Cu4Cd2Si2Te7Se [P1, #1] was studied in PBEsol, where its cell volume equals 429.3 Å³ and its number of formula units Z equals 1. Na2SCl4IBr [I4, #79] was studied in r2SCAN+D3(BJ)-ATM+SOC, where its cell volume (Z = 2) equals 511.0 Å³ and its volume per atom equals 28.39 Å³. CaMg2Rh2 [P4/mbm, #127] was studied in r2SCAN, where its cell volume equals 178.8 Å³ and its number of atoms in the cell equals 10. Within r2SCAN, Nb6MoRu [Cmmm, #65] is found to have a cell volume of 272.8 Å³ and a number of atoms in the cell of 16. CaInNH2 [P-6m2, #187] was studied in rev-vdW-DF2, where its cell volume equals 98.86 Å³ and its number of formula units Z equals 1. GeSiCSn [R3m] was studied in LDA, where its cell volume (hexagonal axes, Z = 3) equals 212.5 Å³ and its volume per atom equals 17.70 Å³. Within SCAN, ZrOTe [F-43m, #216] is found to have a cell volume of 255.1 Å³ and a number of formula units Z of 4. Within SevenNet-l3i5 (machine-learned potential), AuLi2AsSe4 [P-42m, #111] is found to have a cell volume of 201.6 Å³ and a number of atoms in the cell of 8. Within r2SCAN, Lu2Pt2In [P4/mbm, #127] is found to have a cell volume (10 atoms) of 208.4 Å³. Within r2SCAN, KV2F6 [P4/mmm, #123] is found to have a cell volume of 127.5 Å³ and a number of formula units Z of 1. Within r2SCAN+D3(BJ), ordered NbSi0.75Ge0.25S [I-42m, #121] is found to have a cell volume (24 atoms) of 372.1 Å³. Within r2SCAN+D3(BJ), CdAs2S4 [R-3m] is found to have a cell volume (hexagonal axes) of 425.0 Å³ and a number of atoms in the cell of 21. Within r2SCAN+U, SrCeO2Br [Cmc21, #36] is found to have a cell volume of 450.4 Å³ and a number of atoms in the cell of 20. Within PBEsol, niccolite (NiAs) is found to have a cell volume of 55.59 Å³ and a number of atoms in the cell of 4. Within rVV10, Ge2STe [Pmc21] is found to have a cell volume of 211.1 Å³ and a number of formula units Z of 2. SrMg2Sb2 [P-3m1, #164] was studied in r2SCAN, where its cell volume (Z = 1) equals 151.8 Å³. Ni3Tl2Se2 [R-3m, #166] was studied in rev-vdW-DF2, where its cell volume (hexagonal axes, 21 atoms) equals 385.2 Å³. Lu2UO6 [P2/c, #13] was studied in r2SCAN, where its cell volume (36 atoms) equals 434.5 Å³. Within r2SCAN+rVV10, Ba2HgAs2 [Cmce] is found to have a cell volume of 733.2 Å³, a number of atoms in the cell of 20 and a volume per atom of 36.66 Å³. Bi3VTaO9 [P21, #4] was studied in PBE+U, where its cell volume equals 383.9 Å³ and its number of formula units Z equals 2. Within PBE+D3(BJ), WSSe [P-3m1] is found to have a cell volume of 113.1 Å³, a number of formula units Z of 2 and a volume per atom of 18.86 Å³. CoCu3 [I4/mmm, #139] was studied in r2SCAN, where its cell volume equals 92.23 Å³, its number of atoms in the cell equals 8 and its volume per atom equals 11.53 Å³. Sr4N2BrCl [P2/m] was studied in r2SCAN, where its cell volume equals 190.5 Å³ and its number of formula units Z equals 1. PAs3Te6 [P21/m, #11] was studied in PET-MAD-S 1.6 (machine-learned potential), where its cell volume (Z = 2) equals 637.5 Å³. InAl2P3 [C2/m, #12] was studied in GFN1-xTB (tight binding), where its cell volume equals 571.3 Å³ and its number of formula units Z equals 4. Within PBE+U, Cu2GaAlO4 [P-3m1, #164] is found to have a cell volume of 87.41 Å³ and a number of formula units Z of 1. Within r2SCAN, Zn3TeO6 [Pna21, #33] is found to have a cell volume (40 atoms) of 447.6 Å³ and a volume per atom of 11.19 Å³. Within PBEsol, Ba2PbSnO6 [P4/mmm, #123] is found to have a cell volume (10 atoms) of 149.8 Å³ and a volume per atom of 14.98 Å³. Within GAM, AgCuAlGaTe4 [I-4, #82] is found to have a cell volume (16 atoms) of 507.3 Å³ and a volume per atom of 31.70 Å³. RbCoW2O8 [C2/m] was studied in PBE+U, where its cell volume equals 450.5 Å³ and its number of formula units Z equals 2. ZrSiC2 [P63mc, #186] was studied in PBE, where its cell volume (8 atoms) equals 107.5 Å³ and its volume per atom equals 13.44 Å³. Within PBEsol, Cu3Ti4O12 [Im-3] is found to have a cell volume of 389.7 Å³ and a number of formula units Z of 2.